monoclinic Bi3SbSe6 (space group No. 11)
functional: r2SCAN+rVV10
unit cell volume: 586.2 Å³
number of formula units Z: 2

tetragonal Ca3MgAg2 (space group No. 123)
functional: MS0
unit cell volume (Z = 1): 165.6 Å³

ZrV2SnSe8 (space group C2)
functional: r2SCAN+D3(BJ)
unit cell volume (24 atoms): 558.3 Å³

Li3PO4 (space group Pnma)
functional: MACE-MPA-0+D3(BJ) (machine-learned potential)
unit cell volume: 316.6 Å³
number of atoms in the cell: 32

rhombohedral HfTeHBr (space group No. 160)
functional: rev-vdW-DF2
unit cell volume (hexagonal axes): 247.7 Å³
number of formula units Z: 3

tetragonal MgSc2ZrO (space group No. 123)
functional: mBEEF
unit cell volume: 90.21 Å³
number of atoms in the cell: 5

tetragonal europium vanadate (space group No. 141)
functional: GGA-PBEsol
unit cell volume (24 atoms): 331.6 Å³

orthorhombic IrPtAl2 (space group No. 67)
functional: PET-OMAD-S (machine-learned potential)
unit cell volume: 226.3 Å³
number of formula units Z: 4